DFT results

r²SCAN with the coupling to phonons gives Zr₃GeO [Cmcm] a r2SCAN electronic specific heat coefficient γ, including any spin-orbit correction of 5.50 mJ/(mol K²).
r²SCAN predicts that SmAuPb [P63/mmc] has a CIELAB lightness of 76, a CIELAB a* (+ red, − green) of 1, a CIE 1976 b* coordinate of 0.00 and a C* value in CIELAB color space of 1.